DFT results

According to r²SCAN+U+rVV10, Bi<sub>2</sub>NiO<sub>5</sub> [#139] has a largest atomic moment of 1.58 μB, a magnetisation of 0.00 T, a size of the spin polarisation at Fermi level of 0.00 % and a lead of parallel spins over the best other order of -37 meV per magnetic atom.
According to r²SCAN, Ni<sub>5</sub>O<sub>4</sub>(O<sub>2</sub>) [#166] has a largest atomic moment of 1.58 μB, a magnetisation of 0.00 T and a lead of parallel spins over the best other order of -140 meV per magnetic atom.
At the r²SCAN level, Sr2SnC3 [C2/m] (remark: the magnetic order is undecided) shows a largest atomic moment of 0.06 μB, a magnetisation of 0.02 T and a size of the spin polarisation at Fermi level of 3 %.
At the r²SCAN level, Ti<sub>3</sub>P [#86] shows a largest atomic moment of 0.34 μB, a magnetisation of 0.00 T, a size of the spin polarisation at Fermi level of 0.00 % and a lead of parallel spins over the best other order of -5 meV per magnetic atom.